Calculations on HfO5Y2 (Cmcm, no. 63) (temperature: 300, grain: 20, mass of: Y, mass: 27.0) with Boltzmann equation in the hybrid HSE06, with Y's mass set to 27 yield a mean LTC at 300 K and 20 nm grain size from BTE calculations with the HSE06 hybrid functional after changing one element's atomic mass of 4.09 W/(m·K).